{"compound": "Ni3Sn-type Ni3In", "method": "AM05", "density of states within about 0.2 eV of the Fermi energy [states/eV per atom]": 1.117, "degree of spin polarisation around EF [%]": -40.61, "maximum atom-resolved spin moment [μB]": 0.186}